{"compound": "Al4BiSb3", "space_group": "I-42m", "method": "r²SCAN", "unit cell volume [Å³]": 481.9, "number of atoms in the cell": 16}
{"compound": "spinel zinc indate", "space_group": "Fd3̄m, #227", "method": "PBEsol+D3", "cell volume (Z = 8) [Å³]": 713.4}
{"compound": "V₄N", "space_group": "Cmmm, #65", "method": "MS-PBEl", "volume of the unit cell (Z = 2) [Å³]": 118.0, "volume per atom [Å³]": 11.80}
{"compound": "In₂Ga₂SeTe₃", "space_group": "Pmm2, #25", "method": "GGA-PBEsol", "unit cell volume [Å³]": 205.4, "number of formula units Z": 1}
{"compound": "iron thiogallate (FeGa₂S₄)", "space_group": "I4̄, #82", "method": "r²SCAN", "unit cell volume [Å³]": 296.5, "number of formula units Z": 2}
{"compound": "K₂Ag₄Se₃", "space_group": "C2/m, #12", "method": "r²SCAN", "cell volume (36 atoms) [Å³]": 903.6, "volume per atom [Å³]": 25.10}
{"compound": "MgMoN₂", "space_group": "R3̄m, #166", "method": "r²SCAN", "cell volume V (hexagonal axes, 12 atoms) [Å³]": 118.1, "volume per atom [Å³]": 9.839}
{"compound": "CsCl-type cesium iodide", "space_group": "Pm3̄m, #221", "method": "GGA-PBE", "unit cell volume [Å³]": 101.8, "number of atoms in the cell": 2}
{"compound": "NiSeS", "space_group": "Pmn2₁, #31", "method": "r²SCAN", "volume of the unit cell (Z = 2) [Å³]": 102.8, "volume per atom [Å³]": 17.14}
{"compound": "LiMg₃(PO₄)(P₂O₇)", "space_group": "Pnma, #62", "method": "r²SCAN", "cell volume [Å³]": 794.9, "number of formula units Z": 4}
{"compound": "HfMoN2", "space_group": "Pnnm", "method": "PET-OMAD-S (machine-learned potential)", "conventional cell volume (Z = 2) [Å³]": 86.07, "volume per atom [Å³]": 10.76}
{"compound": "Ba2Bi2O2Te3", "space_group": "C2/m", "method": "GGA-PBEsol", "volume of the unit cell [Å³]": 527.8, "number of atoms in the cell": 18}